Formula, Symmetry, Case, Functional, Surface ionisation energy (IE) of the most stable crystal face calculated with HSE06 [eV], Surface electron affinity χ calculated with HSE06 [eV]
orthorhombic lithium neptunium oxide LiNpO₄, "Cmmm, no. 65", (100) slab, "HSE06, with the vacuum from r²SCAN+rVV10", 8.23, 5.56